First-principles data

LaMg<sub>2</sub>N<sub>4</sub>Ta (space group Pmn2<sub>1</sub>), electrons as charge carriers | HSE06 + SOC | Seebeck coefficient at 600 K (doping 1e+18 per cm³) -500 μV/K | Seebeck coefficient at 600 K (doping 1e+19 per cm³) -304 μV/K | Seebeck coefficient at 600 K (doping 1e+20 per cm³) -128 μV/K
pyrite-type platinum pernitride, valence-band holes | r²SCAN + SOC | Seebeck coefficient at 600 K (doping 1e+18 per cm³) 643 μV/K | Seebeck coefficient at 600 K (doping 1e+19 per cm³) 445 μV/K | Seebeck coefficient at 600 K (doping 1e+20 per cm³) 257 μV/K | Seebeck coefficient at 600 K (doping 1e+21 per cm³) 112 μV/K
rhombohedral Bi (space group R-3m), electrons | r²SCAN + SOC (remark: The undoped crystal's own electrons and holes change the coefficient by 10 μV/K or more up to 10¹⁹ per cm³ at 300 K, up to 10¹⁹ at 600 K and up to 10²⁰ at 900 K, and the second set's often at heavier doping and lower temperature too. Those values hang on the overlap, and on giving electrons and holes the same relaxation time. r2SCAN can close a real gap. HSE06 gives these bands no gap) | Seebeck coefficient at 600 K (doping 1e+18 per cm³) -36 μV/K | Seebeck coefficient at 600 K (doping 1e+19 per cm³) -56 μV/K | Seebeck coefficient at 600 K (doping 1e+20 per cm³) -86 μV/K | Seebeck coefficient at 600 K (doping 1e+21 per cm³) -93 μV/K
SrMgSi (space group Pnma), holes | r²SCAN + SOC (remark: The undoped crystal's own electrons and holes change the coefficient by 10 μV/K or more up to 10¹⁸ per cm³ at 300 K, up to 10¹⁹ at 600 K and up to 10²⁰ at 900 K, and the second set's often at heavier doping and lower temperature too. Those values, of which some even have their sign reversed, hang on the gap, and on giving electrons and holes the same relaxation time. r2SCAN usually makes a gap too narrow. HSE06 gives these bands a gap of 0.35 eV) | Seebeck coefficient at 600 K (doping 1e+18 per cm³) -39 μV/K | Seebeck coefficient at 600 K (doping 1e+19 per cm³) 212 μV/K | Seebeck coefficient at 600 K (doping 1e+20 per cm³) 197 μV/K | Seebeck coefficient at 600 K (doping 1e+21 per cm³) 70 μV/K
MgO<sub>8</sub>P<sub>2</sub>Sn (space group C2/m), electrons as charge carriers | HSE06 + SOC | Seebeck coefficient at 600 K (doping 1e+18 per cm³) -510 μV/K | Seebeck coefficient at 600 K (doping 1e+19 per cm³) -314 μV/K | Seebeck coefficient at 600 K (doping 1e+20 per cm³) -137 μV/K
Ba<sub>3</sub>CaNb<sub>2</sub>O<sub>9</sub> (barium calcium niobate) (space group P-3m1), electrons as charge carriers | HSE06 + SOC | Seebeck coefficient at 600 K (doping 1e+18 per cm³) -703 μV/K | Seebeck coefficient at 600 K (doping 1e+19 per cm³) -506 μV/K | Seebeck coefficient at 600 K (doping 1e+20 per cm³) -317 μV/K | Seebeck coefficient at 600 K (doping 1e+21 per cm³) -148 μV/K
SrGa2B2O7 (space group Cmcm), electrons | r²SCAN + SOC | Seebeck coefficient at 600 K (doping 1e+18 per cm³) -476 μV/K | Seebeck coefficient at 600 K (doping 1e+19 per cm³) -281 μV/K | Seebeck coefficient at 600 K (doping 1e+20 per cm³) -112 μV/K
6H-silicon carbide (space group P6<sub>3</sub>mc), valence-band holes | HSE06 + SOC | Seebeck coefficient at 600 K (doping 1e+18 per cm³) 682 μV/K | Seebeck coefficient at 600 K (doping 1e+19 per cm³) 484 μV/K | Seebeck coefficient at 600 K (doping 1e+20 per cm³) 287 μV/K | Seebeck coefficient at 600 K (doping 1e+21 per cm³) 111 μV/K
MoO<sub>5</sub>Sr<sub>2</sub> (space group P1), valence-band holes | HSE06 + SOC (remark: The holes are so heavy that they may hop rather than move in bands, which the calculation assumes) | Seebeck coefficient at 600 K (doping 1e+18 per cm³) 823 μV/K | Seebeck coefficient at 600 K (doping 1e+19 per cm³) 624 μV/K | Seebeck coefficient at 600 K (doping 1e+20 per cm³) 426 μV/K | Seebeck coefficient at 600 K (doping 1e+21 per cm³) 226 μV/K
SrCaSb (space group I4/mmm), holes | HSE06 + SOC | Seebeck coefficient at 600 K (doping 1e+18 per cm³) -107 μV/K | Seebeck coefficient at 600 K (doping 1e+19 per cm³) 486 μV/K | Seebeck coefficient at 600 K (doping 1e+20 per cm³) 321 μV/K | Seebeck coefficient at 600 K (doping 1e+21 per cm³) 124 μV/K
NaO<sub>6</sub>ScSi<sub>2</sub> (space group C2/c), valence-band holes | HSE06 + SOC | Seebeck coefficient at 600 K (doping 1e+18 per cm³) 724 μV/K | Seebeck coefficient at 600 K (doping 1e+19 per cm³) 526 μV/K | Seebeck coefficient at 600 K (doping 1e+20 per cm³) 332 μV/K | Seebeck coefficient at 600 K (doping 1e+21 per cm³) 164 μV/K
Al<sub>2</sub>BaMg<sub>2</sub>N<sub>4</sub> (space group Cm), valence-band holes | HSE06 + SOC | Seebeck coefficient at 600 K (doping 1e+18 per cm³) 707 μV/K | Seebeck coefficient at 600 K (doping 1e+19 per cm³) 509 μV/K | Seebeck coefficient at 600 K (doping 1e+20 per cm³) 315 μV/K | Seebeck coefficient at 600 K (doping 1e+21 per cm³) 148 μV/K